Simulation summary

Zr2Ir3Pt3 (Pmmm) by r²SCAN → shear modulus 146 GPa, Young's modulus E 371 GPa, Poisson's ratio σ 0.27, calculated density 17.7 g cm⁻³, hydrostatic bulk modulus 267 GPa, universal anisotropy index A^U 0.23